First-principles data

r2SCAN predicts that the (001) surface of Cs4Hg3ZnIn2Al2Te12 in C2/c has a valence band maximum below the vacuum level of 4.52 eV.
BEEF-vdW predicts that the (110) surface of Sr3BeN2O in P4/mmm (13.2 Å film) has a valence band maximum below the vacuum level of 3.11 eV.